The (110) surface plane of B2 YCu was studied in RPBE, where its adsorption energy of atomic hydrogen at the GGA-RPBE level equals -0.656 eV, its RPBE E_ad(CO) equals -1.24 eV and its energy of adsorption of H minus that of CO using the Hammer–Hansen–Nørskov revised PBE (RPBE) functional equals 0.58 eV.
NaSn₅ [P4̄2₁m] was studied in r2SCAN meta-GGA, where its imaginary part of the interband dielectric function at 3 eV equals 20 and its imaginary part of the interband dielectric function at 5 eV equals 5.8.
Al₄AsS₃ [I4/mmm] (under uniaxial strain of +2.4% in the [001] direction) was studied in r²SCAN+rVV10, where its density of states within about 0.2 eV of the Fermi energy equals 0.312 states/eV per atom, its elastic strain energy equals 3.333 meV atom⁻¹ and its applied uniaxial stress (σ > 0 for tension) equals 2.478 GPa.
Within HISS, HfFe₂Al [Fm3̄m] (under uniaxial strain of +1% in the [110] direction) is found to have a computed bandgap of 0.00 eV.